DFT results

crystal	space group	functional	result
CsLiPtBr$_6$	P312	r2SCAN+rVV10	electron effective mass in the ab plane 5.0 m_e; electron effective mass along c 6.0 m_e
LaFeIrO6	P312	r2SCAN+U	electron effective mass in the ab plane 0.73 m_e
Tl$_2$FeCl$_3$F	Immm	r2SCAN+U+rVV10	electron mass parallel to the a-axis 0.23 m_e; electron m* (∥ b) 0.35 m_e; electron effective mass along c 14 m_e
LaGaO$_3$	I4/mcm	r²SCAN	electron effective mass in the ab plane 0.65 m_e; electron effective mass along c 0.74 m_e
NaAuC2	P4/mmm	r²SCAN	electron effective mass in the ab plane 0.37 m_e; electron effective mass along c 0.18 m_e
NaSc(CN2)2	Pbcn	r²SCAN	electron mass parallel to the a-axis 1.2 m_e; electron effective mass along c 5.1 m_e; electron m* (∥ b) 12 m_e
Cs$_4$AgAuBr$_2$	I4/mmm	r2SCAN+rVV10	electron effective mass in the ab plane 0.33 m_e; electron effective mass along c 10 m_e
TlAgZnF$_6$	P$\bar{3}$1c	r²SCAN	electron effective mass in the ab plane 0.55 m_e; electron effective mass along c 0.65 m_e